DFT results

When Rh5Ta4Sb5 in I-4 is calculated with r2SCAN, the CBM effective mass is 0.73 mₑ.
We ran HSE06 on ReLuRa2O6 in Fm-3m and found that its calculated band-gap energy is 0.76 eV.
When CuPt7 in Fm-3m is calculated with r2SCAN, the formation energy per atom is -0.08 eV/atom.
We ran HSE06 on In2O3 in P63/mmc and found that its calculated band-gap energy is 2.17 eV. Measurements on In2O3 (bixbyite) find a band gap of 2.9 eV (direct, dipole-forbidden).
When Zr4Rh3Pd in Pm is calculated with r2SCAN, the bulk modulus K is 152 GPa.
We ran r2SCAN on InNaSiF6 in P312 and found that its energy above the convex hull is 35 meV/atom, its cohesive energy is 4.51 eV/atom and its ρ is 3.20 g/cm³.
We ran r2SCAN with HSE06 band edges on a vanadium atom occupying a Si lattice site in sinoite (Si2ON2) and found that its zero-phonon energy for hole capture at a centre of charge -1 is 3.63 eV, its lattice relaxation energy for hole capture by the -1 charge state is 0.86 eV, its average phonon energy for hole capture in charge state -1 is 105 meV, its lower bound on the Huang–Rhys factor S for hole capture in charge state -1 is 8.2, its ΔEb (classical, nonradiative hole capture, q = -1) is 2.21 eV and its peak emission energy Eem for hole capture at charge -1 (if radiative) is 2.77 eV.
When Hf6GeSb2 in P-62m is calculated with r2SCAN, the DOS at the Fermi level (SOC included) is 0.33 per eV per atom.